[GGA-PBE] Ta₅C₂S₄ in P3m1: net magnetic moment = 0.00 μB per formula unit
[r2SCAN+rVV10] barium zinc oxysulfide in Cmcm: net magnetic moment = 0.00 μB per formula unit
[HSE] Zr₃Sr₄O₁₀ in Pbca: net magnetic moment = 0.00 μB per formula unit
[GGA-PBE] Al₃TiN₄ in Pm (remark: another spin order may be lower): net magnetic moment = 0.97 μB per formula unit
[r²SCAN] OsSbAs in P2/m: net magnetic moment = 0.00 μB per formula unit
[r²SCAN] AgBi6O4(AsO4)4 in P-1: net magnetic moment = 1.00 μB per formula unit
[r²SCAN] Ga₂AuMg in P6₃mc: net magnetic moment = 0.00 μB per formula unit
[r²SCAN] Rh₆ScGe₄ in P6̄m2: net magnetic moment = 0.00 μB per formula unit
[r2SCAN+rVV10] Mo₂Ta₇TlN₁₀ in Pmn2₁: net magnetic moment = 0.00 μB per formula unit
[HSE] LiFeF4 in Cmmm: net magnetic moment = 0.00 μB per formula unit
[r²SCAN] Mn2FeNi in P4/mmm: net magnetic moment = 7.97 μB per formula unit
[r²SCAN] Zn₂CuNi in P4/mmm: net magnetic moment = 0.00 μB per formula unit
[r²SCAN] Ba2FeTaO6 in P4/mmm (remark: not the ground state): net magnetic moment = 4.72 μB per formula unit
[GGA-PBEsol] InNaRb₂H₆ in Fm3̄m: net magnetic moment = 0.00 μB per formula unit
[r²SCAN] NaYCr2O8 in I-4m2: net magnetic moment = 0.00 μB per formula unit
[r²SCAN] Fe₅Mn in Cmmm: net magnetic moment = 16.96 μB per formula unit
[r2SCAN+U+rVV10] NbFeO₂F₄ in C2/c: net magnetic moment = 0.00 μB per formula unit
[GGA-PBEsol] A15 trimolybdenum silicide in Pm3̄n: net magnetic moment = 0.00 μB per formula unit
[r²SCAN] Co₃Ir in Imm2: net magnetic moment = 5.98 μB per formula unit
[GGA-PBE] PtNi₂ in Immm: net magnetic moment = 1.71 μB per formula unit
[N12] Cu₃MnTe₄ in P4̄3m (remark: other calculations of this phase find no net moment): net magnetic moment = 2.06 μB per formula unit
[r2SCAN+rVV10] WK₃OHS₄ in Pmn2₁: net magnetic moment = 0.00 μB per formula unit
[r²SCAN] KCdP7 in R3: net magnetic moment = 0.00 μB per formula unit
[r2SCAN+rVV10] Cd₃S₂Cl₂ in R3̄m: net magnetic moment = 0.00 μB per formula unit
[GGA-PBE] Ru₄YCsAs₄ in P4/mmm: net magnetic moment = 0.00 μB per formula unit
[HSE] VZrCa₂O₆ in P4/mmm (remark: doubtful; another spin order may be lower): net magnetic moment = 1.0 μB per formula unit
[r2SCAN+rVV10] MoTiO₄F₂ in Pm: net magnetic moment = 0.00 μB per formula unit
[GGA-PBEsol] MnTl₂F₄ in I4/mmm (remark: other calculations of this phase find no net moment): net magnetic moment = 5.00 μB per formula unit
[r2SCAN+rVV10] Tl₂Na₂SiTe₄ in Ibam: net magnetic moment = 0.00 μB per formula unit
[GGA-PBEsol] URbF₆ in R3̄ (remark: another spin order may be lower): net magnetic moment = 1.00 μB per formula unit
[r2SCAN+rVV10] PdBa₆N₂ in C2/m: net magnetic moment = 0.54 μB per formula unit
[GGA-PBE] RuTaO₄ in P2₁/c (remark: another spin order may be lower): net magnetic moment = 0.97 μB per formula unit